Compound	Symmetry	Case	expt.	Theory	Result
PbCl4	I-42m	-	-	r2SCAN+D3(BJ)	lowest optical phonon at the zone centre (negative if imaginary) 60.25 cm⁻¹
CoPdNi4	F-43m	-	-	DFT-r2SCAN	lowest optical phonon at the zone centre (negative if imaginary) 20.59 cm⁻¹
NiAs-type NbS	P63/mmc	+3% biaxial strain in the (10-10) plane	-	AM05	lowest optical phonon at the zone centre (negative if imaginary) 124.3 cm⁻¹
InAuRa2O4	P4/mmm	(110)-plane biaxial strain: -0.75%	-	DFT-r2SCAN	lowest optical phonon at the zone centre (negative if imaginary) 58.54 cm⁻¹
Ag2Pt5Pd	Immm	+1.6% [001] uniaxial strain, lateral dimensions fixed	-	PET-OMat-S (machine-learned potential)	lowest optical phonon at the zone centre (negative if imaginary) 63.01 cm⁻¹
antiperovskite AlTi3C	-	(001)-plane biaxial strain: -1.2%	-	HSE03	lowest optical phonon at the zone centre (negative if imaginary) 220.8 cm⁻¹
hexagonal CdS	-	+2.25% shear, axes [0001] and [1-100]	unstrained CdS (P63mc): thermal conductivity 0.2 W/(cm K), or 20 W/(m K) (300 K); unstrained CdS (greenockite, P63mc): thermal conductivity 14 W/(m K) (in the basal plane); unstrained CdS (wurtzite, P63mc): thermal conductivity 0.2 W/(cm K), or 20 W/(m K) (along c)	PET-OMat-S+D3(BJ) (machine-learned potential)	lowest optical phonon at the zone centre (negative if imaginary) 40.67 cm⁻¹; mean lattice thermal conductivity at 300 K 11.55 W/(m K); lattice thermal conductivity across the c axis at 300 K 10.91 W/(m K); lattice thermal conductivity along the c axis at 300 K 12.85 W/(m K); mean lattice thermal conductivity at 300 K with a single isotope of each element 12.12 W/(m K)
Mo2Ru3Ni	P3m1	-	-	PET-OMat-S (machine-learned potential)	lowest optical phonon at the zone centre (negative if imaginary) 66.31 cm⁻¹
SrAsH	P21/m	+1.6% biaxial strain in (010), no Poisson relaxation	-	DFT-r2SCAN	lowest optical phonon at the zone centre (negative if imaginary) 62.72 cm⁻¹
Al2In3P3As2	Imm2	(001)-plane biaxial strain: +1%	-	PET-MAD-S 1.6 (machine-learned potential)	lowest optical phonon at the zone centre (negative if imaginary) 49.47 cm⁻¹
MgAl2SeS2Te	P1	-	-	DFT-r2SCAN	lowest optical phonon at the zone centre (negative if imaginary) 79.31 cm⁻¹; mean electronic relative permittivity 4.904; long-wavelength refractive index (mean over directions) 2.215
Cd5SeTe4	R3m	(0001)-plane biaxial strain: -3%	-	DFT-r2SCAN	lowest optical phonon at the zone centre (negative if imaginary) 19.92 cm⁻¹
Li6AsO5I	F-43m	-	-	SevenNet-l3i5 (machine-learned potential)	lowest optical phonon at the zone centre (negative if imaginary) 101.3 cm⁻¹
CuLi4NI2	Immm	-	-	PET-MAD-S 1.6 (machine-learned potential)	lowest optical phonon at the zone centre (negative if imaginary) 52.42 cm⁻¹
Ag2PdY3	P-3m1	-	-	DFT-HSE06	lowest optical phonon at the zone centre (negative if imaginary) 39.24 cm⁻¹
BiNbO4	I41/amd	-	-	DFT-PBEsol	lowest optical phonon at the zone centre (negative if imaginary) 50.43 cm⁻¹; mean electronic relative permittivity 5.287; long-wavelength refractive index (mean over directions) 2.299; birefringence (extraordinary less ordinary index) 0.247